r2SCAN meta-GGA predicts that CrN (chromium nitride) (Cmcm) has an elastic constant (C44) of 225 GPa, an elastic constant (C55) of 229 GPa and an elastic constant (C66) of 171 GPa.
r²SCAN+rVV10 shifted to the HSE06 gap gives monoclinic K2TeBr6 a refractive index at long wavelengths of 2.19, an electronic permittivity of 4.79, a refractive index at 589 nm of 2.39, a birefringence at long wavelengths of 0.007, a birefringence at 589 nm of 0.008 and a Abbe number of 6.5.
r2SCAN meta-GGA predicts that AgGa3Al2 (C2/m) has an electrons per atom (filled shells, Ag 4d) of 9.7, a band centre from the Fermi level (filled shells, Ag 4d) of -5.61 eV, an electrons per atom (filled shells, Ga 4s) of 1.2, a band centre from the Fermi level (filled shells, Ga 4s) of -5.66 eV, an electrons per atom (filled shells, Ga 4p) of 2.0 and a band centre from the Fermi level (filled shells, Ga 4p) of -4.24 eV.
r2SCAN meta-GGA gives Ir2Cu2Zn5 (P-1) an interband ε2 (3 eV) of 12 and an interband ε2 (5 eV) of 8.8.
r2SCAN meta-GGA predicts that MgAlF5 (magnesium aluminum fluoride) (P212121) has a distance to the next valence band of 0.00 eV.
r2SCAN meta-GGA predicts that Al on Hf's site next to interstitial H in monoclinic HfO2 (P21/c) has a binding energy (positive if they attract) (Al_Hf(0) + H_i(+1) → Al_Hf–H_i(+1)) of 0.39 eV, a binding energy (positive if they attract) (Al_Hf(-1) + H_i(+1) → Al_Hf–H_i(0)) of 0.75 eV and a binding energy (positive if they attract) (Al_Hf(-1) + H_i(-1) → Al_Hf–H_i(-2)) of 0.03 eV.
HSE06 hybrid DFT predicts that a Sb_Ge center in trirutile Li2GeF6 has a transition level above valence band (+1/0) of 5.51 eV, a transition level below conduction band (+1/0) of 3.30 eV, a transition level above valence band (0/-1) of 5.71 eV and a transition level below conduction band (0/-1) of 3.10 eV.
r2SCAN meta-GGA gives CuAgSn intermetallic (F-43m) a shear modulus of 23.8 GPa, a Young's modulus of 65.5 GPa, a Poisson ratio of 0.38, a density of 8.39 g/cm³, a hydrostatic bulk modulus of 87.9 GPa and a universal anisotropy index of 0.03.
HSE06 hybrid DFT gives RbLiWO4 (I-4) a lowest optical phonon at the zone centre (negative if imaginary) of 57.92 cm⁻¹.
HSE06 hybrid DFT gives K2SnH6 (P-3m1) a computed band gap of 1.88 eV.
r²SCAN+rVV10 predicts that glassy Si0.77Sr0.14Mg0.09Ox (remark: a learned potential made the glass; this method failed its lab check; its conductivities tend to be low) has a Allen-Feldman thermal conductivity (100 K) of 0.415 W/(m K), a Allen-Feldman thermal conductivity (150 K) of 0.570 W/(m K), a Allen-Feldman thermal conductivity (200 K) of 0.679 W/(m K), a Allen-Feldman thermal conductivity (250 K) of 0.758 W/(m K), a Allen-Feldman thermal conductivity (400 K) of 0.899 W/(m K) and a Allen-Feldman thermal conductivity (500 K) of 0.951 W/(m K).
r2SCAN meta-GGA predicts that aluminum dissolved at low concentration in Pd3S (palladium sulfide) (Cmcm) (remark: it replaces Pd) has a heat of solution at saturation of 1.30 eV and a change of volume of -0.3 Å³ per solute atom.
r2SCAN meta-GGA predicts that Cs2LiInCl6 (cesium lithium indium chloride) (P-3m1) has a static permittivity of 7.6.
r2SCAN meta-GGA gives Hf8C5N3 (R-3m) a field gradient Vzz (N) of 0.42 ×10²¹ V/m², a field gradient's asymmetry (N) of 0.41, a quadrupole coupling size (N) of 0.209 MHz and a highest NQR line (N) of 0.178 MHz.
r2SCAN meta-GGA predicts that LuCuSb2 (lutetium copper antimonide) (P4/nmm) has a unscreened plasma energy of free electrons of 5.17 eV, a least unscreened plasma energy over polarisations of 2.64 eV, a lowest plasmon of 15.61 eV, a sunlight absorbed by an opaque piece of 45 %, a daylight through a 10 nm film of 26 % and a width of hyperbolic range of 0.00 eV.
r²SCAN+rVV10 with HSE06 band edges gives a F_S center in beta-KBiS2 (in the growth that favours it most) a formation energy with Fermi level at valence band top (charge +1) of -0.81 eV and a formation energy with Fermi level at valence band top (charge -1) of 3.15 eV.
HSE06+SOC gives electron carriers in orthorhombic GeS2 (Fdd2) a Seebeck coefficient at 900 K (doping 1e+18 per cm³) of -742 μV/K, a Seebeck coefficient at 900 K (doping 1e+19 per cm³) of -544 μV/K, a Seebeck coefficient at 900 K (doping 1e+20 per cm³) of -346 μV/K and a Seebeck coefficient at 900 K (doping 1e+21 per cm³) of -156 μV/K.
r2SCAN meta-GGA predicts that the (101) surface of marcasite-type FeP2 (Pnnm) (ending in P over Fe) has an outer atoms move out from slab middle (P) of -0.13 Å.
r2SCAN meta-GGA gives Ca2Pd4GaAs3 (P-4m2) a permittivity at 633 nm (ε1) of -8.0 and a permittivity at 633 nm (ε2) of 9.8.
r²SCAN shifted to the HSE06 gap gives La3AgSiSe7 (P63) a refractive index at long wavelengths of 2.70, an electronic permittivity of 7.30, a refractive index at 589 nm of 2.94, a birefringence at long wavelengths of 0.043, a birefringence at 589 nm of 0.062 and an onset of direct absorption at 1 per μm of 2.90 eV.
AM05 gives Co2Au2InSb (cobalt gold indium antimonide) (P-6m2) a net moment of 0.15 μB per atom.
HSE06+SOC predicts that hole transport in antifluorite Rb2Se (Fm-3m) (remark: The holes are so heavy that they may hop rather than move in bands, which the calculation assumes) has a Seebeck coefficient at 600 K (doping 1e+18 per cm³) of 820 μV/K, a Seebeck coefficient at 600 K (doping 1e+19 per cm³) of 622 μV/K, a Seebeck coefficient at 600 K (doping 1e+20 per cm³) of 424 μV/K and a Seebeck coefficient at 600 K (doping 1e+21 per cm³) of 228 μV/K.
r2SCAN meta-GGA predicts that Zr5Co2Ni intermetallic (I4/mcm) has a net moment of 0.00 μB per atom.
PBEsol+SOC gives ThPd2Ge2 (I4/mmm) a root mean square Fermi speed of 0.62 ×10⁶ m/s, a coupling weighted logarithmic mean phonon energy of 9.8 meV, a coupling weighted root mean square phonon energy of 13 meV, a lambda times mean square phonon energy of 83 meV², a phonon energy below which half of lambda lies of 9.0 meV and a highest phonon energy of 33 meV.
r2SCAN meta-GGA predicts that Cu2TiO5 (copper titanium oxide) (P63/mmc) has a volume of 11.6 Å³ per atom.
r2SCAN meta-GGA gives Ti4NiIr intermetallic (P4/mmm) a resistivity times mean free path along worst axis of 25.5 ×10⁻¹⁶ Ω m².
r2SCAN meta-GGA predicts that TiNiRhAl intermetallic (F-43m) has an electrons per atom (filled shells, Ti 3d) of 2.8, a band centre from the valence band top (filled shells, Ti 3d) of -2.65 eV, an electrons per atom (filled shells, Ni 3d) of 8.8, a band centre from the valence band top (filled shells, Ni 3d) of -2.57 eV, an electrons per atom (filled shells, Rh 4d) of 8.4 and a band centre from the valence band top (filled shells, Rh 4d) of -3.49 eV.
optB88-vdW gives post-perovskite MgGeO3 (Cmcm) (+1.5% uniaxial strain along [010]) an energy relative to the unstrained cell of 1.833 meV/atom and a uniaxial stress, positive in tension of 4.474 GPa.
r2SCAN meta-GGA predicts that MgGePAs (I212121) (on the lattice of MgSnPAs) (remark: doubtful) has a mean electronic relative permittivity of 10.28 and a long-wavelength refractive index (mean over directions) of 3.205.
r2SCAN meta-GGA predicts that the 119Sn Mössbauer spectrum of Y3Rh2Sn3 intermetallic (Cmcm) has a mean isomer shift against CaSnO3 or SnO2 of 1.72 mm/s.
r²SCAN+rVV10 with HSE06 band edges gives a CsCl-type ThTe(100)/enargite Cu3AsS4(010) stack (remark: this method failed a lab check: a barrier's change between two metals on one substrate) an electron barrier of 0.459 eV and a hole barrier of 0.511 eV.
r²SCAN+rVV10 predicts that K4CeY3S8 (R-3m) has a mean electron mass of 0.69 electron masses.